Computed values

Ca7Zn4Ga4 (P-43m) by r²SCAN+rVV10 → magnetic moment 0.00 μB per formula unit
MgBe2P2 (P-4m2) by r²SCAN → magnetic moment 0.00 μB per formula unit